First-principles data

## intermetallic Ca₂MgAu₂In₃ in Cm
r2SCAN results
principal component of the electric field gradient at the magnesium site: 0.94 ×10²¹ V/m²
Mg-site field-gradient asymmetry parameter: 0.90
abs(CQ) for Mg: 4.53 MHz
highest NQR transition frequency for Mg: 1.22 MHz

## 4H-PbI₂
optB86b-vdW results
E_form: -0.6 eV/atom
lab value: PbI2 (CdI2 type, P-3m1): formation enthalpy -41.85 kcal/mol (298 K)

## Ba₄P₂O in Cmce, electrons
r2SCAN + SOC results
(S²σ/τ)_max at T = 900 K subject to abs(S) ≥ 100 μV/K: 16 ×10¹⁰ W/(m K² s)

## TiCr₂B₂ (titanium chromium boride) in I4/mmm
r2SCAN results
calculated bandgap energy: 0.0 eV

## MgIr₂O₆ (magnesium iridium oxide) in P4₂/mnm
r2SCAN results
modulus of rigidity: 99.0 GPa
elastic modulus: 259 GPa
Poisson ratio: 0.31
density: 8.84 g cm⁻³
inverse volume compressibility: 224 GPa
universal anisotropic index: 2.1

## (1 1 1)-oriented Na₃AsSe₃ surface in P2₁3
r2SCAN+rVV10 results
remark: may be polar
surface formation energy: 0.5 J/m2

## Tl₂Ba₃PuO₉ (thallium barium plutonium oxide) in P3̄m1
r2SCAN results
conduction-band density-of-states effective mass: 0.96 m_e
effective density of states at the conduction band edge at 300 K: 2.3e+19 per cm³
splitting between the lowest CB and the next like-spin CB: 0.32 eV
exchange splitting between the conduction band minima of the two spin channels: 0.58 eV
valence-band hole effective mass: 5.4 m_e
valence band DOS mass: 3.0 m_e

## La2SF4 in R-3m
r2SCAN results
abs(CQ) for S: 2.13 MHz
highest NQR transition frequency for S: 1.06 MHz

## Co₃Sn(PO₄)₄ in Pm
r2SCAN+U results
B/G: 1.21
speed of longitudinal sound waves: 5.62 km s⁻¹
transverse wave speed cT: 3.53 km s⁻¹
mean acoustic wave velocity: 3.88 km s⁻¹
TD: 513 K
amorphous limit of the lattice thermal conductivity: 1.4 W m-1 K-1

## ordered Cd₀.₅Hg₀.₂₅Zn₀.₂₅S in R3m
PET-OMat-S (machine-learned potential) results
bulk elastic modulus: 54 GPa

## (1 0 0)-oriented Sn₂IF₃ surface in Cmcm, a half-occupied layer of Sn₂IF₃ termination above Sn₂IF₃
r2SCAN results
surface formation energy: 0.2 J/m2

## Ca₂IrCuN (calcium iridium copper nitride) in P4/mmm, neutral vacancy on the copper sublattice, 30-atom cell, μi = μi(pure element)
PET-MAD-S 1.6 (machine-learned potential) results
formation enthalpy: -0.3 eV